{"formula": "Ca2AgCuAs2", "sg": "P-6m2", "xc": "AM05", "cell volume per atom [Å³/atom]": 20.7}
{"formula": "CeAuCd", "sg": "P-62m", "xc": "DFT (r2SCAN)", "CIELAB lightness L*": 78, "CIELAB b*": 1}
{"formula": "HfH2 on 3C-SiC(001)", "xc": "r²SCAN with HSE06 band edges", "remark": "this method failed its lab check", "n-type Schottky barrier [eV]": 0.40, "p-type Schottky barrier [eV]": 1.83}
{"formula": "orthorhombic Ba2HfSeS3", "sg": "Immm", "xc": "r²SCAN+rVV10 and r²SCAN", "conduction-band Fröhlich electron–phonon coupling constant": 1.78, "electron-polaron binding energy Eb [meV]": 51, "electron effective mass including polaronic renormalisation [m0]": 0.46, "hole–LO-phonon Fröhlich coupling αh": 3.08, "polaronic binding energy of a hole [meV]": 87, "polaron mass for holes [m0]": 2.1}